First-principles data

We ran DFT (r2SCAN) on VPd6Cu2 (C2/m) and found that its plasma frequency is 2.53 eV, its rms Fermi velocity is 2.35 ×10⁵ m/s, its resistivity times mean free path is 20.3 ×10⁻¹⁶ Ω m², its lowest plasma frequency is 2.15 eV, its highest plasma frequency is 2.87 eV and its resistivity times mean free path along best axis is 16.9 ×10⁻¹⁶ Ω m².